[MACE-MPA-0 (machine-learned potential)] orthorhombic HfZrSi2O8 (Amm2): conventional cell volume (24 atoms) = 284.9 Å³